Simulation summary

We ran r2SCAN+rVV10 on C₁₃H₁₂N₄O (P-1, No. 2) and found that its formation energy from the elements is 0.0 eV atom⁻¹.

When La₂InTe (Cmcm, No. 63) is calculated with r2SCAN+rVV10, the formation energy from the elements is -1.2 eV atom⁻¹.

When HfAuAl (P-6m2) is calculated with DFT (r2SCAN), the formation energy from the elements is -0.6 eV atom⁻¹.

When LaZrN₂ (R-3m, No. 166) is calculated with DFT (r2SCAN), the formation energy from the elements is -1.8 eV atom⁻¹.

When Ba₂HfTiO₆ (P4mm, No. 99) is calculated with DFT (r2SCAN), the formation energy from the elements is -3.5 eV atom⁻¹.

We ran DFT (r2SCAN) on HfTiNi2Cu2Ga2 (P-4m2) and found that its formation energy from the elements is -0.4 eV atom⁻¹.

When Y₁₂Hf₁₅N₂₈ (R-3m, No. 166) is calculated with DFT (PBEsol), the formation energy from the elements is -1.9 eV atom⁻¹.

We ran r2SCAN+rVV10 on ThTe₂ (P-3m1, No. 164) and found that its formation energy from the elements is -1.3 eV atom⁻¹.